Computed values

With HSE06 with spin–orbit coupling, we obtain for the interface of InAs0.75P0.25 with In0.5625Al0.4375As0.5P0.5 (substrate: InP(110)) an electron barrier from the first layer into the second of 0.557 eV, a hole barrier from the first layer into the second of 0.437 eV, a calculated first layer's gap of 0.598 eV and a calculated second layer's gap of 1.59 eV. Experiment gives unstrained Si (diamond, Fd-3m) a highest zone-centre phonon of 521 cm⁻¹ (Raman scattering). Calculations on open-framework Si (Si24) in Cmcm (+2.25% shear strain between [010] and [001]) with SevenNet-0 (machine-learned potential) (remark: without LO-TO splitting) yield a highest zone-center phonon frequency of 430 cm⁻¹. With LDA+SOC, we obtain for W3Mo3SnGe in R3 a density of states within about 0.2 eV of the Fermi level of 0.507 states/eV per atom. Calculations on CoNi4 in R-3m with DFT-r2SCAN yield a vibrational free energy (50 K) of 38 meV/atom, a vibrational free energy (100 K) of 37 meV/atom, a vibrational free energy (200 K) of 23 meV/atom, a vibrational free energy (298 K) of 0.0 meV/atom, a vibrational free energy (600 K) of -113 meV/atom and a vibrational free energy (1000 K) of -323 meV/atom.